Simulation summary

We ran r²SCAN+rVV10 on MgTl2Cl3F (Immm) and found that its distance to the next valence band is 0.13 eV.
When Y2Si2O7 (010) deposited on cubic HfO2 (111) is calculated with r²SCAN+rVV10, the work of separation is 1.04 J/m², the shortest distance across is 2.10 Å and the interface dipole is -1.13 eV.
We ran r2SCAN on Ac2CaSi2 (P4/mbm) and found that its field gradient Vzz (Si) is 2.75 ×10²¹ V/m² and its field gradient's asymmetry (Si) is 0.18.
We ran r2SCAN on NbHf5Si4 (P4/m) and found that its colour CIELAB (L*) is 75, its colour CIELAB (a*) is 0.00, its colour CIELAB (b*) is 4 and its colour CIELAB (C*) is 4.
When Hf5P2Te4 (R-3m) is calculated with r²SCAN+rVV10, the states at Fermi level with spin-orbit coupling is 0.25 per eV per atom.
We ran r2SCAN on CuPt3Zr2Si4 (P-4m2) and found that its quadrupole coupling size (Cu) is 1.08 MHz and its highest NQR line (Cu) is 0.539 MHz.
We ran r²SCAN+rVV10 on Y2FeC2 (Pnma) and found that its largest atomic moment is 1.83 μB, its magnetisation is 0.10 T, its size of the spin polarisation at Fermi level is 8 % and its lead of parallel spins over the best other order is -68 meV per magnetic atom.
When n-type carriers in Sc2Se3O10 (P21/c) is calculated with HSE06, the highest power factor over relaxation time (300 K) is 8.1 ×10¹⁰ W/(m K² s).
When La2GeMoO8 (I-4) is calculated with r2SCAN (remark: without LO-TO splitting), the top optical phonon is 901 cm-1.
We ran r2SCAN on AgRbO (I4/mmm) and found that its elastic constant (C11) is 49.9 GPa, its elastic constant (C12) is 23.6 GPa, its elastic constant (C13) is 15.3 GPa, its elastic constant (C33) is 54.0 GPa, its elastic constant (C44) is 7.0 GPa and its elastic constant (C66) is 16.1 GPa.
We ran HSE06 on WFr2OCl5 (I4mm) and found that its computed least direct gap is 2.76 eV.
When In2MoTi3 (Cmmm) is calculated with r2SCAN, the unscreened plasma energy of free electrons is 1.75 eV, the least unscreened plasma energy over polarisations is 1.64 eV, the lowest plasmon is 14.48 eV, the sunlight absorbed by an opaque piece is 45 %, the daylight through a 10 nm film is 17 % and the width of hyperbolic range is 0.00 eV.
When Ca2Ni4RhAs3 (P-4m2) is calculated with r2SCAN, the states at the Fermi level per eV per atom of its element (Ca 3d) is 0.26, the states at the Fermi level per eV per atom of its element (Ni 3d) is 0.93, the states at the Fermi level per eV per atom of its element (Rh 4d) is 1.42, the states at the Fermi level per eV per atom of its element (As 4s) is 0.037 and the states at the Fermi level per eV per atom of its element (As 4p) is 0.42.
We ran r2SCAN on Ac2YK3O6 (C2/m) and found that its mean electron mass is 0.47 m_e.
When C26H18Br2Cl2CuN4O6S2 (P-1) is calculated with r²SCAN+rVV10, the electrons per atom (filled shells, C 2p) is 2.7, the band centre from the valence band top (filled shells, C 2p) is -5.41 eV, the electrons per atom (filled shells, O 2p) is 4.7, the band centre from the valence band top (filled shells, O 2p) is -4.44 eV, the electrons per atom (filled shells, S 3p) is 1.5 and the band centre from the valence band top (filled shells, S 3p) is -7.96 eV.
We ran HSE06+SOC on n-type carriers in IrSe2 (Pnma) and found that its highest power factor over relaxation time (300 K) is 3.7 ×10¹⁰ W/(m K² s), its highest power factor over relaxation time (600 K) is 2.4 ×10¹⁰ W/(m K² s) and its highest power factor over relaxation time (900 K) is 0.68 ×10¹⁰ W/(m K² s).
When AlB2-type BaGa2 (P6/mmm) is calculated with r2SCAN, the highest phonon energy is 25 meV.
We ran PBEsol on K2NiH4 (I4/mmm) and found that its energy of formation is -0.20 eV/atom.
When AlFe2Si (Fm-3m) is calculated with r2SCAN, the density of states within about 0.4 eV of the Fermi level is 0.782 states/eV per atom and the highest zone-centre vibration of the computed cell is 415.6 cm⁻¹.
Measurements on Al2Ba3P4 (orthorhombic) find a density of 4.042 g/cm³ (200 K, calculated from X-ray cell). When Al2Ba3P4 (Pnma) is calculated with r²SCAN+rVV10, the energy above hull is 0.0 meV/atom, the cohesive energy is 4.34 eV/atom and the density is 4.03 g/cm³.
When Al2H3P3O9 (P63/m) is calculated with r2SCAN, the highest polar longitudinal frequency is 2538 cm-1.
We ran r²SCAN+rVV10 on HfNF (Pmmn) and found that its energy of formation is -2.81 eV/atom.
We ran rVV10 on In2SrI4 (C2/m) ((010) biaxial strain, ε∥ = -2.4%, ε⊥ = 0) and found that its lowest optical phonon at the zone centre (negative if imaginary) is 26.03 cm⁻¹.
We ran LDA on InGe2Te3 (Immm) (under biaxial strain of +1.5% in the (001) plane) and found that its density of states within about 0.2 eV of the Fermi level is 0.386 states/eV per atom.
We ran r2SCAN on Hf3Ir7Si4 (C2/m) and found that its colour CIELAB (L*) is 75, its colour CIELAB (a*) is 0.00, its colour CIELAB (b*) is 1 and its colour CIELAB (C*) is 1.
We ran r²SCAN+U on FeCu2F9 (P-3m1) and found that its gap slope with pressure is 19.4 meV/GPa, its computed gap slope with log volume is -2.25 eV, its computed least direct gap slope with log volume is -2.26 eV, its log moment slope with log volume is 0.09 and its hydrostatic bulk modulus is 116 GPa.
When the (11-20) surface of Hf6NiAl2 (P-62m) (no spin) is calculated with r2SCAN, the surface energy is 2.05 J/m2.
We ran r²SCAN+rVV10 on InZnWOx glass (In:Zn:W = 72:22:6) (remark: a learned potential made the glass) and found that its density is 6.708 g/cm³, its Young's modulus is 98.858 GPa, its mean coordination of the cations is 5.293, its mean bond length is 2.112 Å and its formation energy is -1.777 eV/atom.
Measurements on ZrO2 (phase not stated) find a refractive index of 2.13. When antipolar orthorhombic ZrO2 is calculated with r²SCAN shifted to the HSE06 gap, the refractive index at 589 nm (along a) is 2.16, the refractive index at 589 nm (along b) is 2.23 and the refractive index at 589 nm (along c) is 2.19.
When Au2SrBa3 (C2/m) is calculated with r²SCAN+rVV10 (remark: metallic, and in good metals electrons carry most of the heat), the bulk over shear modulus is 2.17, the longitudinal sound speed is 2.02 km/s, the transverse sound speed is 1.08 km/s, the mean sound speed is 1.21 km/s, the Debye temperature is 100 K and the minimum lattice thermal conductivity is 0.18 W/(m K).
When Ta5CN4 (P-6m2) is calculated with r2SCAN, the net moment is 0.00 μB/atom.
When Mo2W3Ta3 (Immm) is calculated with r2SCAN, the lattice constant a is 3.206 Å, the lattice constant b is 4.552 Å, the lattice constant c is 18.09 Å, the density is 16.18 g/cm³, the mean distance to the nearest neighbour is 2.735 Å and the shortest distance from Ta to its first shell of neighbours is 2.778 Å.